First-principles data

TlPdHo (space group #189) by r2SCAN meta-GGA → heat of formation -0.7 eV per atom
C6H18Cl2N2O2 (space group P-1) by r2SCAN+rVV10 → calculated E$_g$ 5.9 eV
SnNiCu (space group #131) by HSE06 hybrid DFT → minimum optical phonon frequency ω$_{min}$ at the Γ point (imaginary modes negative) 56.72 cm-1
PuTh$_2$Cs$_3$Se$_6$ (space group #12) by r2SCAN+rVV10 → N(E$_F$) including spin-orbit coupling 0.53 per eV per atom
Y4Bi3 (space group I-43d) by r2SCAN+rVV10 → plasma energy 0.98 eV, Fermi velocity v$_F$ (rms) 2.07 ×10⁵ m/s, ρ·λ 118 ×10⁻¹⁶ Ω m², current spin polarization 82 %
ordered InSb$_{0.5}$P$_{0.5}$ (space group #122), hydrogen at an interstitial site by r2SCAN+rVV10 (remark: may include the filling of a band) → E$_{bind}$ (single H interstitial) -1.42 eV
CrClBr$_2$ (space group #12), two-dimensional crystal, 2-layer stack by LAK → surface ionization potential (IP) 7.2 eV
Nb$_7$LaO$_{12}$ (space group #14), niobium-site vacancy, 4e site at (0.16, 0.13, 0.62), most favorable growth conditions for the defect by r2SCAN with HSE06 band edges → formation energy in the -1 charge state with the Fermi level at the valence band maximum 3.14 eV, formation energy in the -2 charge state with the Fermi level at the valence band maximum 3.98 eV, formation energy in the -3 charge state with the Fermi level at the valence band maximum 5.00 eV
Zn5Te4S (space group Imm2) by HSE06+SOC → number density of carriers of each sign without doping at 900 K 2.3e+14 cm^-3
In2Sn25S51 (space group P3) by HSE06+D3 (remark: the magnetic order is undecided) → net magnetic moment μ 0.0 μB/atom
a-Ge$_{0.28}$As$_{0.26}$Sb$_{0.15}$Se$_{0.31}$ by r2SCAN meta-GGA (remark: a learned potential made the glass) → static relative permittivity 20.152
rock-salt MgO(100)/cubic GaSb(110) heterostructure by r2SCAN+rVV10 with HSE06 band edges → valence band offset E$_v$(MgO) − E$_v$(GaSb) -2.03 eV, conduction band offset E$_c$(MgO) − E$_c$(GaSb) 4.05 eV